Formula, Space group, Case, Theory, Result, observed
Ca1 In3, "P63/mmc, No. 194", without spin polarization, DFT (r2SCAN), crystallographic density Dx 6.16 g/cm3; cohesive energy (E_coh) 2.72 eV atom⁻¹; Fermi-level density of states 0.378 per eV per atom, -
Au1 Rb5 Sn4, "P-1, No. 2", -, DFT (r2SCAN), crystallographic density Dx 4.14 g/cm3; formation energy with respect to competing phases 33 meV atom⁻¹; cohesive energy (E_coh) 2.35 eV atom⁻¹, -
GdCrO3, Pnma, -, PBE+U, crystallographic density Dx 7.41 g/cm3, "density = 7.662 g/cm³ (perovskite, from unit-cell volume)"
F2 V1, "Fm-3m, No. 225", -, DFT (PBEsol), "crystallographic density Dx 4.482 g/cm3; mean nearest-neighbour distance 2.204 angstrom; length of lattice vector a 5.089 angstrom; ⟨dNN⟩ (F site, 4-fold coordination) 2.204 angstrom", F2 V1 (P42/mnm): density = 3.96 g/cm³ (293 K)
Na2Mg(N3)4, P2/m, -, DFT (r2SCAN), crystallographic density Dx 1.84 g/cm3; formation energy with respect to competing phases 141 meV atom⁻¹; cohesive energy (E_coh) 4.13 eV atom⁻¹, -
Ba1 Cd1 Sb2 Sr1, "Cmc21, No. 36", -, r²SCAN+rVV10, crystallographic density Dx 5.51 g/cm3; formation energy with respect to competing phases -28 meV atom⁻¹; cohesive energy (E_coh) 3.30 eV atom⁻¹, -
Cl2 Hf4 N3, "R3m, No. 160", -, r²SCAN+rVV10, crystallographic density Dx 10.50 g/cm3; cohesive energy (E_coh) 6.69 eV atom⁻¹; Fermi-level density of states 0.26 per eV per atom, -
Ag1 Al1 S2, "Ibam, No. 72", -, r²SCAN+D4, crystallographic density Dx 4.00 g/cm3, "Ag1 Al1 S2 (chalcopyrite, I-42d): density = 3.94 g/cm³"
CsFeHfTe4, Cm, -, DFT (r2SCAN), crystallographic density Dx 5.53 g/cm3; formation energy with respect to competing phases 80 meV atom⁻¹; cohesive energy (E_coh) 3.71 eV atom⁻¹, -
As1 Li1 Mn1, "P-62m, No. 189", -, DFT (r2SCAN), crystallographic density Dx 4.75 g/cm3; cohesive energy (E_coh) 3.13 eV atom⁻¹; Fermi-level density of states 0.05 per eV per atom, "As1 Li1 Mn1 (LiMnP type, P4/nmm): density = 4.02 g/cm³ (measured density)"
Sc6NpO12, R-3, -, DFT (PBEsol), crystallographic density Dx 5.25 g/cm3, -
YAsSe, P4/nmm, -, DFT (r2SCAN), crystallographic density Dx 6.03 g/cm3; formation energy with respect to competing phases 22 meV atom⁻¹; cohesive energy (E_coh) 4.81 eV atom⁻¹; Fermi-level density of states 0.12 per eV per atom, -